First-principles data

* rubidium cadmium chloride (RbCdCl₃) in Pnma, no. 62, S-on-Cl substitution (SCl), Wyck. 4c, x/a = 0.47, y/b = 0.25, z/c = 0.1: r2SCAN+rVV10 with HSE06 band edges emission width at 300 K (electron capture at charge 0) 0.57 eV